Computed values

r2SCAN with HSE06's opening run on amorphous SiO2/largely crystalline HfO2 with a mixed oxide layer of 75% Ba and 25% V (remark: a learned potential made the glass) finished: calculated band gap Eg of the slab = 3.510 eV
r2SCAN with HSE06's opening run on amorphous SiO2/largely crystalline HfO2 with an oxide layer of 50% Lu and 50% Ti (remark: a learned potential made the glass) finished: calculated band gap Eg of the slab = 4.304 eV